First-principles data

Calculations on amorphous Ta2O5 on SiGe3 with r²SCAN (remark: a learned potential made the glass; this method failed its lab check) yield an insulator mass density ρ of 6.855 g cm⁻³ and an insulator ε∞ of 3.909.
With r²SCAN, we obtain for an a-Hf0.6P0.4O1.6N0.4/4H-SiC gate stack (remark: a learned potential made the glass) an insulator mass density ρ of 5.711 g cm⁻³ and an insulator ε∞ of 3.287.
With r²SCAN, we obtain for an a-P0.9Ga0.1O2.4/Ge gate stack (remark: a learned potential made the glass; this method failed its lab check) an insulator mass density ρ of 2.085 g cm⁻³ and an insulator ε∞ of 2.036.
With r²SCAN, we obtain for an a-Mg0.5Si0.5O0.91N0.39/4H-SiC gate stack (remark: a learned potential made the glass) an insulator mass density ρ of 2.717 g cm⁻³ and an insulator ε∞ of 2.877.